r2SCAN+rVV10 predicts that K3CeU3Se8 (No. 166) has an orbital-resolved DOS at EF for Ce 5d (eV⁻¹ per Ce atom) of 0.095, an orbital-resolved DOS at EF for Ce 4f (eV⁻¹ per Ce atom) of 0.50, an orbital-resolved DOS at EF for U 6d (eV⁻¹ per U atom) of 0.11, an orbital-resolved DOS at EF for U 5f (eV⁻¹ per U atom) of 1.09 and an orbital-resolved DOS at EF for Se 4p (eV⁻¹ per Se atom) of 0.061.
r2SCAN meta-GGA predicts that Ru2Ga (No. 139) has an orbital-resolved DOS at EF for Ru 4d (eV⁻¹ per Ru atom) of 0.87, an orbital-resolved DOS at EF for Ga 4s (eV⁻¹ per Ga atom) of 0.017 and an orbital-resolved DOS at EF for Ga 4p (eV⁻¹ per Ga atom) of 0.092.
r2SCAN meta-GGA predicts that Sr2Cu4GeP3 (No. 115) has an orbital-resolved DOS at EF for Sr 4d (eV⁻¹ per Sr atom) of 0.18, an orbital-resolved DOS at EF for Cu 3d (eV⁻¹ per Cu atom) of 0.20, an orbital-resolved DOS at EF for Ge 4s (eV⁻¹ per Ge atom) of 0.033, an orbital-resolved DOS at EF for Ge 4p (eV⁻¹ per Ge atom) of 0.50 and an orbital-resolved DOS at EF for P 3p (eV⁻¹ per P atom) of 0.44.
r2SCAN meta-GGA gives Nb6VFe (I4/mmm) an orbital-resolved DOS at EF for Nb 4d (eV⁻¹ per Nb atom) of 0.71, an orbital-resolved DOS at EF for V 3d (eV⁻¹ per V atom) of 0.97 and an orbital-resolved DOS at EF for Fe 3d (eV⁻¹ per Fe atom) of 0.62.
r2SCAN meta-GGA predicts that Pd14SnSb (P4/mmm) has an orbital-resolved DOS at EF for Pd 4d (eV⁻¹ per Pd atom) of 0.75, an orbital-resolved DOS at EF for Sn 5s (eV⁻¹ per Sn atom) of 0.11, an orbital-resolved DOS at EF for Sn 5p (eV⁻¹ per Sn atom) of 0.23, an orbital-resolved DOS at EF for Sb 5s (eV⁻¹ per Sb atom) of 0.14 and an orbital-resolved DOS at EF for Sb 5p (eV⁻¹ per Sb atom) of 0.30.
r2SCAN meta-GGA gives Ca2Os3B5 (No. 5) an orbital-resolved DOS at EF for Ca 3d (eV⁻¹ per Ca atom) of 0.30, an orbital-resolved DOS at EF for Os 5d (eV⁻¹ per Os atom) of 0.47 and an orbital-resolved DOS at EF for B 2p (eV⁻¹ per B atom) of 0.16.
r2SCAN meta-GGA predicts that LaIrGa6 (No. 123) has an orbital-resolved DOS at EF for La 5d (eV⁻¹ per La atom) of 0.38, an orbital-resolved DOS at EF for La 4f (eV⁻¹ per La atom) of 0.16, an orbital-resolved DOS at EF for Ir 5d (eV⁻¹ per Ir atom) of 0.33, an orbital-resolved DOS at EF for Ga 4s (eV⁻¹ per Ga atom) of 0.041 and an orbital-resolved DOS at EF for Ga 4p (eV⁻¹ per Ga atom) of 0.25.
r2SCAN+U gives Sr4V3O10 (No. 71) an orbital-resolved DOS at EF for Sr 4d (eV⁻¹ per Sr atom) of 0.015, an orbital-resolved DOS at EF for V 3d (eV⁻¹ per V atom) of 0.53 and an orbital-resolved DOS at EF for O 2p (eV⁻¹ per O atom) of 0.059.
r2SCAN meta-GGA gives Ti2RhN (No. 166) an orbital-resolved DOS at EF for Ti 3d (eV⁻¹ per Ti atom) of 0.93, an orbital-resolved DOS at EF for Rh 4d (eV⁻¹ per Rh atom) of 1.11 and an orbital-resolved DOS at EF for N 2p (eV⁻¹ per N atom) of 0.075.
r2SCAN meta-GGA gives MgPdCuSi (No. 216) an orbital-resolved DOS at EF for Pd 4d (eV⁻¹ per Pd atom) of 0.18, an orbital-resolved DOS at EF for Cu 3d (eV⁻¹ per Cu atom) of 0.078 and an orbital-resolved DOS at EF for Si 3p (eV⁻¹ per Si atom) of 0.45.
r2SCAN meta-GGA predicts that UAl (Pmma) has an orbital-resolved DOS at EF for U 6d (eV⁻¹ per U atom) of 0.39, an orbital-resolved DOS at EF for U 5f (eV⁻¹ per U atom) of 1.60 and an orbital-resolved DOS at EF for Al 3p (eV⁻¹ per Al atom) of 0.18.
r2SCAN meta-GGA predicts that Co4Ga (No. 2) has an orbital-resolved DOS at EF for Co 3d (eV⁻¹ per Co atom) of 0.73, an orbital-resolved DOS at EF for Ga 4s (eV⁻¹ per Ga atom) of 0.053 and an orbital-resolved DOS at EF for Ga 4p (eV⁻¹ per Ga atom) of 0.22.